Calculated properties

Boltzmann equation in r²SCAN run on CaGd4O7 (space group P-1) finished: Wigner coherence term as a fraction of the total lattice thermal conductivity at 300 K (r2SCAN, Boltzmann transport) = 20.95 %, average phonon broadening relative to mode frequency at 300 K from the BTE with the r2SCAN functional = 2.69 %